Within r2SCAN+rVV10, NaH$_2$P$_3$O$_6$F$_6$ (Cc, #9) is found to have a mean atomic volume of 14.1 A^3/atom.